Simulation summary

GdCdTiSbO7 in #74 by DFT (r2SCAN) => me* along a 1.9 m_e, electron effective mass me* along the b direction 2.2 m_e, electron effective mass along c 2.6 m_e
Na5AgCl6 in C2/m by DFT (r2SCAN) => electron effective mass along an axis tilted 2 degrees from [101] 0.43 m_e, electron effective mass perpendicular to that direction 0.46 m_e
Ba3Sc2O5S in P4/mmm by DFT (r2SCAN) => in-plane (ab) electron effective mass 0.87 m_e, electron effective mass along c 0.43 m_e
Pr2RhNpO8 in P-1 by DFT (r2SCAN) => electron effective mass at 4° from the c axis 2.5 m_e, electron effective mass along an axis tilted 5 degrees from [1−10] 4.3 m_e, electron effective mass along an axis tilted 23 degrees from [11−1] 41 m_e